Computed values

## 9R-barium manganite (space group R-3m)
r²SCAN+U results
incompressibility: 118 GPa